Calculated properties

Crystal & Symmetry & Theory & Coulomb repulsion μ* for phonons of 25 meV \\
\hline
Sc4SbTe3 & Cmmm, orthorhombic & a calculation of the electrons' pair interaction (RPA screening on LDA's bands, with Morel-Anderson retardation) & 0.11 \\